Calculated properties

Q: What does HSE06 give for a-Si0.7Mg0.3O1.15N0.36 (remark: a learned potential made the glass)?
A: The theoretical electronic gap counting tail states is 4.458 eV.

Task: estimate the r²SCAN result for orthorhombic Al2SnO5 (Cmcm, No. 63).
Answer: electron occupation of the 3p subshell per aluminum atom 0.7, occupied Al 3p band center relative to the valence band maximum -3.26 eV, electron occupation of the 5s subshell per tin atom 0.6, occupied Sn 5s band center relative to the valence band maximum -6.36 eV, electron occupation of the 5p subshell per tin atom 0.9 and occupied Sn 5p band center relative to the valence band maximum -3.73 eV

Task: estimate the HSE06 result for C on O's site next to Ca on Zr's site in monoclinic ZrO2 (P21/c) (remark: the host may rearrange around Ca_Zr(0)).
Answer: binding energy of the complex (positive = bound) for neutral defects 4.78 eV

Q: What does r²SCAN give for orthorhombic Pt3Cu5 (Cmmm, No. 65)?
A: The unscreened Drude ħω_p is 5.99 eV, the lowest bare plasma energy over all polarisations is 5.70 eV, the plasmonic FOM (−Re ε/Im ε) at 633 nm is 0.41, the solar absorptance at zero transmittance is 32 %, the visible transmittance T_vis at a film thickness of 10 nm is 24 % and the hyperbolic bandwidth is 0.00 eV.

When GdPS (Pnma) is measured, the density is 6.03 g/cm³ (single crystal, X-ray density, X-ray diffraction).
Q: What does r²SCAN give for orthorhombic GdPS (Pnma, No. 62)?
A: The modulus of rigidity (G) is 53.7 GPa, the modulus of elasticity is 132 GPa, the Poisson's ratio σ is 0.23, the ρ is 5.93 g cm⁻³, the B is 82.5 GPa and the elastic anisotropy index Aᵁ is 0.36.

Task: estimate the PET-OMAD-S (machine-learned potential) result for orthorhombic NbPt2 (Immm, No. 71) (sheared by +1.5% between the [100] and [001] axes) (remark: without LO-TO splitting).
Answer: highest optical phonon frequency at Γ 198 1/cm

Task: estimate the r²SCAN + spin-orbit coupling result for conduction-band electrons in alpha-titanium aluminum carbide 312 (remark: The undoped crystal's own electrons and holes change the coefficient by 10 μV/K or more up to 10²¹ per cm³ at 300 K, up to 10²¹ at 600 K and up to 10²¹ at 900 K, and the second set's often at heavier doping and lower temperature too. Those values, of which some even have their sign reversed, hang on the overlap, and on giving electrons and holes the same relaxation time. r2SCAN can close a real gap. HSE06 gives these bands no gap).
Answer: thermopower at 900 K for a doping level of 1e+18 cm⁻³ 22 μV K⁻¹, thermopower at 900 K for a doping level of 1e+19 cm⁻³ 22 μV K⁻¹, thermopower at 900 K for a doping level of 1e+20 cm⁻³ 21 μV K⁻¹ and thermopower at 900 K for a doping level of 1e+21 cm⁻³ 18 μV K⁻¹

Q: What does r²SCAN+U give for tetragonal Fe2MoO6 (P-421m, No. 113)?
A: The total magnetic moment per atom is 0.00 μ_B/atom.

Task: estimate the r²SCAN result for Mg2CoIn8 (P4/mmm).
Answer: electronic DOS at the Fermi energy 0.40 per eV per atom

Q: What does r²SCAN give for MgZr5Sb3 (P63/mcm)?
A: The electronic DOS at the Fermi energy is 0.49 per eV per atom.

Task: estimate the r²SCAN result for hexagonal LaIrSi (P63/mmc, No. 194).
Answer: reflectance dip wavelength 530 nm and R_min at the reflectivity dip 43 %

Q: What does r²SCAN give for triclinic Cu2InAlSe2S2 (P1, No. 1) (remark: signs depend on the cell's orientation)?
A: The SHG coefficient d31 is 21.1 pm/V, the SHG coefficient d11 is 18.1 pm/V, the SHG coefficient d32 is -17.5 pm/V, the SHG coefficient d13 is 14.3 pm/V, the SHG coefficient d22 is -10.8 pm/V and the SHG coefficient d23 is -8.84 pm/V.

Q: What does r²SCAN + spin-orbit coupling give for electrons in BaSrAg2Se2F2 (P4mm)?
A: The thermopower at room temperature for a doping level of 1e+18 cm⁻³ is -349 μV K⁻¹, the thermopower at room temperature for a doping level of 1e+19 cm⁻³ is -166 μV K⁻¹ and the thermopower at room temperature for a doping level of 1e+20 cm⁻³ is -48 μV K⁻¹.

Q: What does HSE06 + spin-orbit coupling give for conduction-band electrons in rhombohedral tin disulfide (SnS2) (R-3m, No. 166)?
A: The (S²σ/τ)_max at room temperature is 17 ×10¹⁰ W/(m K² s), the (S²σ/τ)_max at T = 600 K is 42 ×10¹⁰ W/(m K² s) and the (S²σ/τ)_max at T = 900 K is 70 ×10¹⁰ W/(m K² s).

Task: estimate the r²SCAN result for tetragonal Hf2Pt2AlSb (I-42d, No. 122).
Answer: heat of formation -1.11 eV per atom

Task: estimate the rVV10 result for monoclinic SnPb3F4Br4 (Cm, No. 8) (+1.6% axial strain in the [010] direction).
Answer: lowest zone-centre optic mode frequency (negative when imaginary) 32.90 1/cm